Within r2SCAN+rVV10, Cu₃PdSbSe₅ in P1̄ is found to have a total moment μ_tot of 0.00 μB per formula unit.

Within DFT (r2SCAN), Ti₃CdC₂ in R3̄m is found to have a total magnetic moment per formula unit of 0.00 μB.

Within DFT (r2SCAN), TiCuSi in Pnma is found to have a net magnetic moment of 0.00 μB/formula unit.

FePd₃Sb₈ in R3̄ was studied in DFT (r2SCAN), where its total magnetic moment per formula unit equals 0.00 μB.

Within DFT (r2SCAN), ScZnAl in P6₃/mmc (remark: the magnetic order is undecided) is found to have a net moment per formula unit of 0.20 μB.

Within DFT (r2SCAN), dipotassium sulfate in Fddd is found to have a total moment μ_tot of 0.00 μB per formula unit.

Within DFT (r2SCAN), LaRh₄B₄ in P4₂/n is found to have a total magnetic moment of 0.00 μB per formula unit.

Ag₂VO₃(OH) in P2₁ was studied in optB88-vdW, where its total magnetic moment per formula unit equals 0.00 μB.